r2SCAN gives Ca₂Ni₅Ga₄ (Fmmm) a 400–700 nm absorption cross section per volume of a sphere in water in the small-particle limit of 23 μm²/μm³ and a 700–1350 nm absorption cross section per volume of a sphere in water in the small-particle limit of 5.3 μm²/μm³. r2SCAN gives CaLa₂Pd₄Ge₃ (P4̄m2) a 400–700 nm absorption cross section per volume of a sphere in water in the small-particle limit of 19 μm²/μm³ and a 700–1350 nm absorption cross section per volume of a sphere in water in the small-particle limit of 8.0 μm²/μm³. r2SCAN predicts that BaLaZn₁₀ (Pmmm) has a 400–700 nm absorption cross section per volume of a sphere in water in the small-particle limit of 13 μm²/μm³ and a 700–1350 nm absorption cross section per volume of a sphere in water in the small-particle limit of 4.3 μm²/μm³. r2SCAN predicts that Ca₂AgZn₂ (C2/c) has a 400–700 nm absorption cross section per volume of a sphere in water in the small-particle limit of 31 μm²/μm³ and a 700–1350 nm absorption cross section per volume of a sphere in water in the small-particle limit of 3.7 μm²/μm³. r2SCAN predicts that Ni₄GaB (Immm) has a 400–700 nm absorption cross section per volume of a sphere in water in the small-particle limit of 24 μm²/μm³ and a 700–1350 nm absorption cross section per volume of a sphere in water in the small-particle limit of 4.6 μm²/μm³. r2SCAN predicts that Hf₂ZrAl (P4/mmm) has a 400–700 nm absorption cross section per volume of a sphere in water in the small-particle limit of 13 μm²/μm³ and a 700–1350 nm absorption cross section per volume of a sphere in water in the small-particle limit of 4.2 μm²/μm³. r2SCAN predicts that SrRh2As2 (P4/nmm) has a 400–700 nm absorption cross section per volume of a sphere in water in the small-particle limit of 27 μm²/μm³ and a 700–1350 nm absorption cross section per volume of a sphere in water in the small-particle limit of 6.6 μm²/μm³. r2SCAN predicts that BaZn₂AlSi (I4mm) has a 400–700 nm absorption cross section per volume of a sphere in water in the small-particle limit of 11 μm²/μm³ and a 700–1350 nm absorption cross section per volume of a sphere in water in the small-particle limit of 6.8 μm²/μm³. r2SCAN predicts that HfTi₃Al₂ (P3̄m1) has a 400–700 nm absorption cross section per volume of a sphere in water in the small-particle limit of 13 μm²/μm³ and a 700–1350 nm absorption cross section per volume of a sphere in water in the small-particle limit of 4.5 μm²/μm³. r2SCAN predicts that PdIn₄Ga (I4₁/amd) has a 400–700 nm absorption cross section per volume of a sphere in water in the small-particle limit of 8.9 μm²/μm³ and a 700–1350 nm absorption cross section per volume of a sphere in water in the small-particle limit of 3.5 μm²/μm³. r2SCAN predicts that Ag₉Au₂Zn (P4/mmm) has a 400–700 nm absorption cross section per volume of a sphere in water in the small-particle limit of 41 μm²/μm³ and a 700–1350 nm absorption cross section per volume of a sphere in water in the small-particle limit of 0.64 μm²/μm³. r2SCAN gives Pd₇InSb₂P₂ (I4/mmm) a 400–700 nm absorption cross section per volume of a sphere in water in the small-particle limit of 16 μm²/μm³ and a 700–1350 nm absorption cross section per volume of a sphere in water in the small-particle limit of 3.1 μm²/μm³. r2SCAN gives Mg₄Pt₁₅Al (P4/mmm) a 400–700 nm absorption cross section per volume of a sphere in water in the small-particle limit of 13 μm²/μm³ and a 700–1350 nm absorption cross section per volume of a sphere in water in the small-particle limit of 4.3 μm²/μm³. r2SCAN predicts that MgIrGa4 (C2/m) has a 400–700 nm absorption cross section per volume of a sphere in water in the small-particle limit of 13 μm²/μm³ and a 700–1350 nm absorption cross section per volume of a sphere in water in the small-particle limit of 4.2 μm²/μm³. r2SCAN predicts that Ca₂Ir₃ZnGa₄ (P4̄m2) has a 400–700 nm absorption cross section per volume of a sphere in water in the small-particle limit of 20 μm²/μm³ and a 700–1350 nm absorption cross section per volume of a sphere in water in the small-particle limit of 4.3 μm²/μm³. r2SCAN gives Ta₂Nb₃Mo₄ (P3̄m1) a 400–700 nm absorption cross section per volume of a sphere in water in the small-particle limit of 11 μm²/μm³ and a 700–1350 nm absorption cross section per volume of a sphere in water in the small-particle limit of 4.2 μm²/μm³. r2SCAN gives Sc₃ZrTi₂N₆ (C2/m) a 400–700 nm absorption cross section per volume of a sphere in water in the small-particle limit of 26 μm²/μm³ and a 700–1350 nm absorption cross section per volume of a sphere in water in the small-particle limit of 16 μm²/μm³. r2SCAN gives Mn₂RuRh (P4/mmm) a 400–700 nm absorption cross section per volume of a sphere in water in the small-particle limit of 13 μm²/μm³ and a 700–1350 nm absorption cross section per volume of a sphere in water in the small-particle limit of 3.9 μm²/μm³. r2SCAN predicts that ZrTi₃ (Cmcm) has a 400–700 nm absorption cross section per volume of a sphere in water in the small-particle limit of 12 μm²/μm³ and a 700–1350 nm absorption cross section per volume of a sphere in water in the small-particle limit of 3.6 μm²/μm³. r2SCAN gives V6SiSb (Pm-3) a 400–700 nm absorption cross section per volume of a sphere in water in the small-particle limit of 11 μm²/μm³ and a 700–1350 nm absorption cross section per volume of a sphere in water in the small-particle limit of 3.6 μm²/μm³. r2SCAN gives YRhIrIn (F4̄3m) a 400–700 nm absorption cross section per volume of a sphere in water in the small-particle limit of 18 μm²/μm³ and a 700–1350 nm absorption cross section per volume of a sphere in water in the small-particle limit of 5.5 μm²/μm³. r2SCAN predicts that Sc₃S₂ (R3̄c) has a 400–700 nm absorption cross section per volume of a sphere in water in the small-particle limit of 23 μm²/μm³ and a 700–1350 nm absorption cross section per volume of a sphere in water in the small-particle limit of 7.4 μm²/μm³. r2SCAN predicts that LaRu₂Sb₂ (I4/mmm) has a 400–700 nm absorption cross section per volume of a sphere in water in the small-particle limit of 15 μm²/μm³ and a 700–1350 nm absorption cross section per volume of a sphere in water in the small-particle limit of 6.9 μm²/μm³. r2SCAN predicts that Ti₄AuZnN₂ (P6̄m2) has a 400–700 nm absorption cross section per volume of a sphere in water in the small-particle limit of 16 μm²/μm³ and a 700–1350 nm absorption cross section per volume of a sphere in water in the small-particle limit of 4.8 μm²/μm³.